Simulation summary

When triclinic CuVO3F in P-1, triclinic (for T = 600 K) is calculated with DFT (r2SCAN), the median speed (heat carriers along the worst direction) is 1.7 km/s and the median lifetime (heat carriers along the worst direction) is 1.7 ps. When orthorhombic Ba2ScAlSe5 in Cmc21, orthorhombic (for T = 300 K) is calculated with r²SCAN+rVV10, the median speed (heat carriers along the best direction) is 1.4 km/s and the median lifetime (heat carriers along the best direction) is 8.9 ps.